Calculated properties

## TlSn₂Cl₆ in C2/m
r²SCAN+rVV10 results
ħω_p: 2.76 eV
rms electron group velocity at EF: 8.01 ×10⁵ m/s
ρ0λ product: 51.4 ×10⁻¹⁶ Ω m²
ħω_p,min: 0.10 eV
largest principal value of ωp: 4.78 eV
electrical resistivity times electron mean free path (ρ·λ) for transport along the best axis: 17.2 ×10⁻¹⁶ Ω m²